Computed values

r2SCAN+rVV10 predicts that the (100) surface of MgZnTe2 (P-4m2) has a surface energy σ of 0.44 J/m2.
rev-vdW-DF2 gives NH4Cl (R3m) a net magnetic moment μ of 0.00 Bohr magnetons per atom.
DFT-r2SCAN gives Hf2CuC (Cmcm) an electronic DOS at the Fermi energy of 0.47 per eV per atom.
DFT-HSE06 predicts that Mg on Ga's site next to Zn on Ga's site in beta-Ga2O3 (C2/m) has a binding energy E_b (positive means attraction) for (Mg(Ga)-Zn(Ga)) (q = 0) formed from Mg(Ga) (q = 0) + Zn(Ga) (q = 0) of 0.39 eV, a binding energy E_b (positive means attraction) for (Mg(Ga)-Zn(Ga)) (q = -1) formed from Mg(Ga) (q = -1) + Zn(Ga) (q = 0) of 0.19 eV and a binding energy E_b (positive means attraction) for (Mg(Ga)-Zn(Ga)) (q = -2) formed from Mg(Ga) (q = -1) + Zn(Ga) (q = -1) of -0.43 eV.
DFT-r2SCAN gives Mn5Fe (C2/m) an electronic DOS at the Fermi energy of 0.65 per eV per atom.
r2SCAN+rVV10 predicts that Pb5Te4Se (I4/mmm) has a shear modulus of 28 GPa and an E-modulus of 69 GPa.
DFT-r2SCAN predicts that Cd2ZnPuO6 (R3) has an E_form of -1.85 eV atom⁻¹.
DFT-r2SCAN gives ScTa3Ru4 (Pmmm) a principal component of the electric field gradient at the scandium site of -1.23 ×10²¹ V/m², a scandium electric field gradient (EFG) asymmetry parameter of 0.59, a size of the Sc NMR quadrupolar coupling C_Q of 6.54 MHz and a maximum scandium nuclear quadrupole resonance (NQR) frequency of 1.35 MHz.
r2SCAN+U predicts that Fe2Pt2O7 (Fd-3m) has an energy separation to the next valence band of the same spin of 0.34 eV.
r2SCAN with HSE06 band edges predicts that N on O's site in orthorhombic-I ZrO2 (Pbca) (site 8c at 0.0 0.02 0.74, in the growth that favours it most) (remark: further charges may be stable) has a formation energy (E_F = E_g/2) of 1.38 eV.
DFT-r2SCAN predicts that Ca2Pt2ZnIn3 (Cm) has a small-sphere absorption in water over the 400–700 nm range of 19 μm²/μm³ and a small-sphere absorption in water over the 700–1350 nm range of 5.7 μm²/μm³.
DFT-r2SCAN predicts that Y4Pd2Ag (R-3m) has a partial DOS of Y 4d states at E_F per eV and Y atom of 0.76, a partial DOS of Pd 4d states at E_F per eV and Pd atom of 0.11 and a partial DOS of Ag 4d states at E_F per eV and Ag atom of 0.081.